DFT results

Within r²SCAN+rVV10, Dy4MgS7 [#8] is found to have a cell volume of 521.0 Å³ and a number of formula units Z of 2. Within PBE+D3(BJ), Sn2SSe3 [P3m1] is found to have a cell volume of 148.8 Å³ and a number of formula units Z of 1. Hf2TiS3Se3 [#146] was studied in rVV10, where its unit cell volume (hexagonal axes) equals 626.4 Å³ and its number of formula units Z equals 3. Within MACE-MPA-0 (machine-learned potential), SnPN3 [#38] is found to have a cell volume (10 atoms) of 141.6 Å³.